[r2SCAN meta-GGA] strontium fluoroapatite (Sr5(PO4)3F) in P6₃/m, hexagonal: lattice vibrational entropy at 50 K = 38 J/(mol K), lattice vibrational entropy at 100 K = 132 J/(mol K), lattice vibrational entropy at 200 K = 309 J/(mol K), lattice vibrational entropy at 298 K = 445 J/(mol K), lattice vibrational entropy at 600 K = 743 J/(mol K), lattice vibrational entropy at 1000 K = 991 J/(mol K)
[r2SCAN meta-GGA] Ti₅Ge₃ in P6₃/mcm, hexagonal: lattice vibrational entropy at 50 K = 9.6 J/(mol K), lattice vibrational entropy at 100 K = 52.0 J/(mol K), lattice vibrational entropy at 200 K = 144.0 J/(mol K), lattice vibrational entropy at 298 K = 212.8 J/(mol K), lattice vibrational entropy at 600 K = 344.8 J/(mol K), lattice vibrational entropy at 1000 K = 445.6 J/(mol K)
[r2SCAN meta-GGA] ZnLa₂BaO₅ in I4/mcm, tetragonal: lattice vibrational entropy at 50 K = 22.5 J/(mol K), lattice vibrational entropy at 100 K = 76.5 J/(mol K), lattice vibrational entropy at 200 K = 175.5 J/(mol K), lattice vibrational entropy at 298 K = 248.4 J/(mol K), lattice vibrational entropy at 600 K = 393.3 J/(mol K), lattice vibrational entropy at 1000 K = 505.8 J/(mol K)
[r2SCAN meta-GGA] Cu2ZnSiTe3S in Cm: lattice vibrational entropy at 50 K = 41.6 J/(mol K), lattice vibrational entropy at 100 K = 111.2 J/(mol K), lattice vibrational entropy at 200 K = 218.4 J/(mol K), lattice vibrational entropy at 298 K = 290.4 J/(mol K), lattice vibrational entropy at 600 K = 424.8 J/(mol K), lattice vibrational entropy at 1000 K = 525.6 J/(mol K)
[r2SCAN meta-GGA] ZnYSbO in P4/nmm, tetragonal: lattice vibrational entropy at 50 K = 18.8 J/(mol K), lattice vibrational entropy at 100 K = 50.4 J/(mol K), lattice vibrational entropy at 200 K = 100.0 J/(mol K), lattice vibrational entropy at 298 K = 134.4 J/(mol K), lattice vibrational entropy at 600 K = 200.8 J/(mol K), lattice vibrational entropy at 1000 K = 250.8 J/(mol K)
[r2SCAN+rVV10] KErTe2 in R-3m: lattice vibrational entropy at 50 K = 30.4 J/(mol K), lattice vibrational entropy at 100 K = 78.4 J/(mol K), lattice vibrational entropy at 200 K = 140.8 J/(mol K), lattice vibrational entropy at 298 K = 179.2 J/(mol K), lattice vibrational entropy at 600 K = 248.4 J/(mol K), lattice vibrational entropy at 1000 K = 299.2 J/(mol K)
[r2SCAN meta-GGA] Mg₂Ge₃O₈ in C2/m, monoclinic: lattice vibrational entropy at 50 K = 6 J/(mol K), lattice vibrational entropy at 100 K = 30 J/(mol K), lattice vibrational entropy at 200 K = 107 J/(mol K), lattice vibrational entropy at 298 K = 185 J/(mol K), lattice vibrational entropy at 600 K = 370 J/(mol K), lattice vibrational entropy at 1000 K = 526 J/(mol K)
[r2SCAN meta-GGA] Ru2Al3 in I4/mmm: lattice vibrational entropy at 50 K = 4.0 J/(mol K), lattice vibrational entropy at 100 K = 24.0 J/(mol K), lattice vibrational entropy at 200 K = 74.0 J/(mol K), lattice vibrational entropy at 298 K = 114.0 J/(mol K), lattice vibrational entropy at 600 K = 195.0 J/(mol K), lattice vibrational entropy at 1000 K = 257.0 J/(mol K)
[r2SCAN meta-GGA] Sn₃AuBa in I4mm, tetragonal: lattice vibrational entropy at 50 K = 50.0 J/(mol K), lattice vibrational entropy at 100 K = 113.5 J/(mol K), lattice vibrational entropy at 200 K = 192.5 J/(mol K), lattice vibrational entropy at 298 K = 241.0 J/(mol K), lattice vibrational entropy at 600 K = 327.5 J/(mol K), lattice vibrational entropy at 1000 K = 391.0 J/(mol K)
[r2SCAN meta-GGA] Sr₅O₁₃P₃ in P6₃/m, hexagonal: lattice vibrational entropy at 50 K = 40 J/(mol K), lattice vibrational entropy at 100 K = 136 J/(mol K), lattice vibrational entropy at 200 K = 313 J/(mol K), lattice vibrational entropy at 298 K = 449 J/(mol K), lattice vibrational entropy at 600 K = 748 J/(mol K), lattice vibrational entropy at 1000 K = 995 J/(mol K)
[r2SCAN meta-GGA] BaPtS₂O₈ in C2/m, monoclinic: lattice vibrational entropy at 50 K = 36 J/(mol K), lattice vibrational entropy at 100 K = 91 J/(mol K), lattice vibrational entropy at 200 K = 181 J/(mol K), lattice vibrational entropy at 298 K = 252 J/(mol K), lattice vibrational entropy at 600 K = 414 J/(mol K), lattice vibrational entropy at 1000 K = 552 J/(mol K)
[r2SCAN meta-GGA] La3BeScS7 in P63: lattice vibrational entropy at 50 K = 36 J/(mol K), lattice vibrational entropy at 100 K = 113 J/(mol K), lattice vibrational entropy at 200 K = 253 J/(mol K), lattice vibrational entropy at 298 K = 355 J/(mol K), lattice vibrational entropy at 600 K = 553 J/(mol K), lattice vibrational entropy at 1000 K = 703 J/(mol K)